First-principles data

1. HfTi3Si4 in Pm, -1.5% biaxial strain in the (001) plane: DFT-PBE longest center-to-vertex distance in the Si coordination polyhedron 2.861 Å, relative change in the (001) interplanar spacing 1.339 %